DFT (r2SCAN) predicts that strontium difluoride (P-62m) has a magnetic moment of 0.00 μB per formula unit.

r²SCAN+rVV10 predicts that Zr2NI2 (P-3m1) has a total spin moment of 0.00 μB/formula unit.

DFT (r2SCAN) predicts that Hf3Os2Pb2 (I4/mmm) has a magnetic moment of 0.00 μB per formula unit.

hybrid DFT (HSE06) gives MgTiO2 (P-1) a net moment of 0.00 μB/formula unit.

PBE+U gives InCr2Mn3O9 (P63cm) a total magnetic moment of 18.0 μB/formula unit.

vdW-DF2 predicts that BaWFeP2 (I-4m2) (remark: another spin order may be lower) has a net magnetic moment per formula unit of 2.23 μB.

hybrid DFT (HSE06) predicts that BiRuO3 (R3m) (remark: another spin order may be lower) has a net moment of 0.99 μB/formula unit.

DFT-PBE gives Sr3CdIrO6 (R-3c) a magnetic moment per formula unit of 0.97 μB.

DFT (r2SCAN) predicts that EuTiCr3As5 (Pnma) has a magnetic moment of 0.00 μB per formula unit.

PBE+U predicts that BaEu2MoO6 (Fm-3m) (remark: another spin order may be lower) has a total magnetic moment of 14.0 μB/formula unit.

DFT (r2SCAN) gives Na4PdIn3O8 (C2/m) a net magnetic moment per formula unit of 0.00 μB.

DFT (r2SCAN) gives RbCuMnF6 (P-1) (remark: the magnetic order is undecided) a total magnetic moment per formula unit of 0.00 μB.

DFT (r2SCAN) predicts that LuIr2BeB (I4mm) has a net magnetic moment of 0.00 μB per formula unit.

r²SCAN+U gives MgNiScTaO6 (R3) a total spin moment per formula unit of 0.00 μB.

hybrid DFT (HSE06) gives BaReF6 (R-3) (remark: other calculations of this phase find no net moment) a total spin moment of 3.00 μB/formula unit.

DFT-PBE predicts that V2B3 (Cmcm) has a magnetic moment of 0.00 μB/formula unit.

DFT (r2SCAN) predicts that Ba4Nb2O9 (P321) has a net moment of 0.00 μB per formula unit.

r²SCAN+rVV10 predicts that Cd(H2PO3)2·H2O (P-1) has a total spin moment of 0.00 μB/formula unit.

r²SCAN+U predicts that FePdF5 (C2/c) has a magnetic moment of 0.00 μB per formula unit.

r²SCAN+rVV10 predicts that La4Bi3Br (I4/mmm) has a net moment of 0.00 μB/formula unit.

DFT (LDA) gives Co4GeBi (P-6m2) (remark: another spin order may be lower) a magnetic moment per formula unit of 1.23 μB.

r²SCAN+rVV10 gives In15MoSe16S8 (Cm) (remark: the magnetic order is undecided) a magnetic moment per formula unit of 3.00 μB.

hybrid DFT (HSE06) predicts that Ru3Si (Fm-3m) has a magnetic moment of 3.87 μB per formula unit.

DFT-PBEsol gives Pt3Sn (P-6m2) a net magnetic moment per formula unit of 0.00 μB.

DFT-PBEsol gives RhNi6Cu (P4/mmm) (remark: another spin order may be lower) a total spin moment of 4.15 μB/formula unit.

r²SCAN+rVV10 gives LaCu3Sb2 (P4/nmm) a magnetic moment per formula unit of 0.00 μB.

DFT (r2SCAN) predicts that RbCr3S5 (C2/m) (remark: the magnetic order is undecided) has a total magnetic moment per formula unit of 0.00 μB.

DFT (r2SCAN) predicts that Si16C16HCl (P3m1) has a magnetic moment of 0.00 μB per formula unit.

OFR2 gives FeCo (P4/mmm) a total magnetic moment of 4.19 μB per formula unit.

DFT-PBE gives RbAuTe (P63/mmc) a magnetic moment of 0.00 μB/formula unit.

DFT (r2SCAN) gives Lu2YB6 (P6/mmm) a total spin moment of 0.00 μB/formula unit.

r²SCAN+U predicts that Sr6MnIn(BO3)6 (P-1) has a magnetic moment of 4.00 μB per formula unit.